DFT results

Task: estimate the DFT-HSE06 result for WSeBr<sub>3</sub> in C2/m, no. 12.
Answer: calculated band gap 1.8 eV

Q: What does DFT-HSE06 give for CuBeP in F-43m, no. 216?
A: The calculated band gap is 1.4 eV.

Q: What does DFT-HSE06 give for SrBC2Cl in P1?
A: The calculated band gap is 0.7 eV.

Q: What does DFT-PBEsol give for ordered AlP<sub>0.5</sub>As<sub>0.5</sub> in P-4m2, no. 115 (biaxially strained by +1.5% in the (001) plane)?
A: The calculated band gap is 1.1 eV.

Q: What does DFT-HSE06 give for Cs<sub>2</sub>MgF<sub>4</sub> in I4/mmm, no. 139?
A: The calculated band gap is 8.2 eV.

Task: estimate the r²SCAN+rVV10 result for LiSr2Cu3Se4 in Pmn21.
Answer: calculated band gap 1.2 eV

Task: estimate the DFT-r2SCAN result for ordered Cd<sub>0.25</sub>Mg<sub>0.75</sub>S in Cm, no. 8.
Answer: calculated band gap 3.2 eV

Q: What does DFT-HSE06 give for BaSrPb in Pnma, no. 62?
A: The calculated band gap is 0.4 eV.